First-principles data

According to r²SCAN, Ba2Ag4Zn3Al [P-4m2] has an atomic volume of 23 Å³/atom.
According to r²SCAN, Ca$_{2}$NiCu [#11] has a principal component of the electric field gradient at the nickel site of 1.76 ×10²¹ V/m², an EFG asymmetry parameter η at the Ni site of 0.32, a Ni quadrupolar coupling magnitude of 6.88 MHz, a highest pure quadrupole resonance frequency of nickel of 3.50 MHz, a principal component of the electric field gradient at the copper site of -2.81 ×10²¹ V/m² and an EFG asymmetry parameter η at the Cu site of 0.87.
At the GGA-PBEsol level, Sr$_{2}$Li$_{2}$AsPO$_{8}$ [#38] shows a directional harmonic mean hole mass ⟨1/m$_{h}$*⟩⁻¹ of 2.552 m₀.
According to r²SCAN+SOC, CrSn$_{2}$ [#180] ((0001)-plane biaxial strain: +0.75%) has a magnetic moment per atom of 1.0 μB per atom.
At the r²SCAN+rVV10 level, CdZn4Te4S [Imm2] (at 300 K) shows a frequency below which phonons contribute 50% of κ$_{L}$ of 31 cm-1 and a frequency below which phonons contribute 90% of κ$_{L}$ of 71 cm-1.
At the r²SCAN level, Zr$_{6}$MnAg [#139] (remark: metallic, and in good metals electrons carry most of the heat) shows a Pugh ratio (K/G) of 2.65, a longitudinal wave speed c$_{L}$ of 4.51 km/s, a v$_{t}$ of 2.26 km/s, an average sound velocity of 2.53 km/s, a θ$_{Debye}$ of 272 K and a minimum phonon thermal conductivity of 0.65 W m-1 K-1.
According to r²SCAN+rVV10, K$_{4}$MnNp$_{3}$Te$_{8}$ [#166] has a principal component of the electric field gradient at the manganese site of 0.15 ×10²¹ V/m², an EFG asymmetry parameter η at the Mn site of 0.00, a Mn quadrupolar coupling magnitude of 1.23 MHz and a highest pure quadrupole resonance frequency of manganese of 0.369 MHz.
According to r²SCAN, CaAl [#139] has a bare conduction-electron plasma energy E$_{p}$ of 3.54 eV, a lowest of the three principal unscreened plasma energies of 3.09 eV, a lowest plasmon frequency of 11.94 eV, a plasmonic quality factor −ε$_{1}$/ε$_{2}$ at 633 nm of 0.38, a solar absorptance α$_{s}$ (opaque) of 40 % and a light transmittance τ$_{v}$ of a 10 nm layer of 28 %.
At the r²SCAN level, a neutral Nb vacancy in NbIr3 [Pm-3m] (Nb-rich) shows a formation energy without structural relaxation of 4.69 eV and a ΔM$_{net}$ of 0.0 μ_B.
At the r²SCAN+SOC level, electron transport in AgCuHgSnTe$_{4}$ [#82] (remark: The undoped crystal's own electrons and holes change the coefficient by 10 μV/K or more up to 10¹⁹ per cm³ at 300 K, up to 10²⁰ at 600 K and up to 10²⁰ at 900 K, and the second set's often at heavier doping and lower temperature too. Those values hang on the overlap, and on giving electrons and holes the same relaxation time. r2SCAN can close a real gap. HSE06 gives these bands a gap of 0.11 eV) shows a Seebeck coefficient (1e+18 cm⁻³ doping, 300 K) of -12 uV/K, a Seebeck coefficient (1e+19 cm⁻³ doping, 300 K) of -17 uV/K, a Seebeck coefficient (1e+20 cm⁻³ doping, 300 K) of -44 uV/K and a Seebeck coefficient (1e+21 cm⁻³ doping, 300 K) of -15 uV/K.
According to Stillinger-Weber (force field), Cd4Hg2STe5 [P3m1] (+2% biaxial strain in the (0001) plane) has an energy relative to the unstrained structure of 6.665 meV per atom and an average in-plane stress (tensile positive) of 1.624 GPa.
At the r²SCAN level, Cu$_{3}$B$_{6}$O$_{12}$·H$_{2}$O [#43] shows a volume magnetization μ$_{0M}$ of 0.12 T.
At the vdW-DF3-opt1 level, beryllium acetylide (BeC$_{2}$) [#136] (remark: without LO-TO splitting) shows a highest-frequency Γ mode without LO–TO splitting of 1947 cm-1.
According to r²SCAN, RbHoO$_{2}$ [#166] has a phonon free energy at 50 K of 44 meV per atom, a phonon free energy at 100 K of 41 meV per atom, a phonon free energy at 200 K of 26 meV per atom, a phonon free energy at 298 K of 1 meV per atom, a phonon free energy at 600 K of -114 meV per atom and a phonon free energy at 1000 K of -325 meV per atom.
At the r²SCAN level, Ba2HfSnO6 [Fm-3m] shows an average Bader volume of Ba of 21.9 Å^3, an average Bader volume of Hf of 9.7 Å^3, an average Bader volume of Sn of 9.6 Å^3 and an average Bader volume of O of 13.3 Å^3.
According to r²SCAN, Ho$_{2}$CF$_{2}$ [#164] has a Ho 5d electron count per atom (filled states) of 1.6, an occupied Ho 5d band centre relative to the VBM of -3.12 eV, a C 2p electron count per atom (filled states) of 3.5, an occupied C 2p band centre relative to the VBM of -0.74 eV, a F 2p electron count per atom (filled states) of 5.5 and an occupied F 2p band centre relative to the VBM of -6.83 eV.
At the r²SCAN+rVV10 shifted to the HSE06 gap level, C14H13N3O2S [P-1] shows a refractive index for 589 nm light polarised at an angle of 19° to the a-axis of 1.60, a principal index of refraction at λ = 589 nm with vibration direction 48° from c of 2.03 and a n (λ = 589 nm, E at 34° to b) of 2.26.
At the r²SCAN level, the (10$\bar{1}$2) facet of hexagonal Laves phase MgIr$_{2}$ (Mg-terminated, with 2 Ir, Mg and Ir beneath) shows a work function of 4.5 eV.
At the PBEsol+SOC level, La$_{3}$Ta$_{2}$N$_{6}$ [#139] shows an EPC constant λ of 0.78, a proportion of the total e-ph coupling strength λ carried by the three lowest-lying branches of 23 %, a superconducting transition temperature of 6.9 K, a T$_{c}$ (anisotropic) of 7.2 K, a McMillan superconducting critical temperature of 7.7 K and a Tc (Allen-Dynes) of 8.1 K.
At the r²SCAN level, SrPdPtIn$_{2}$ [#129] shows a R(450 nm) of 47 %, a R(550 nm) of 65 %, a R(633 nm) of 66 % and a R(650 nm) of 66 %.
According to r²SCAN+rVV10, a SrZn$_{2}$P$_{2}$(10$\bar{1}$1) (P$\bar{3}$m1)/GaN(10$\bar{1}$0) (P6$_{3}$mc) stack has a W$_{sep}$ of 1.12 J/m², a minimum atom–atom distance between film and substrate of 1.96 Å and an interfacial dipole of -0.85 eV.
According to r²SCAN, Ba$_{2}$Au$_{2}$Sn$_{15}$ [#12] has a ρ of 6.03 g/cm^3, a cohesion energy of 3.36 eV atom⁻¹ and a N(E$_{F}$) of 0.231 per eV per atom.
At the G0W0@PBE level, tetragonal strontium tungstate (using the r²SCAN-relaxed structure) shows a computed band-gap energy of 6.8 eV.
According to r²SCAN+rVV10, SiGe$_{5}$ [#115] has a formation energy from the elements of 0.0 eV atom⁻¹.